Calculated properties

orthorhombic ordered Zr0.75Ti0.25O2 (space group Fmm2) by HSE06 hybrid DFT → computed smallest direct band-gap energy E_g,dir 5.22 eV, density ρ 5.67 g cm⁻³
orthorhombic InIrS (space group Pmn21) by r2SCAN meta-GGA → computed smallest direct band-gap energy E_g,dir 0.68 eV, computed E_g (with SOC) 0.34 eV
Na3Hg2IrO6 (space group C2/m) by HSE06 hybrid DFT → computed smallest direct band-gap energy E_g,dir 0.82 eV
Cs4OBr2 (space group I4/mmm) by HSE06 hybrid DFT → computed smallest direct band-gap energy E_g,dir 1.78 eV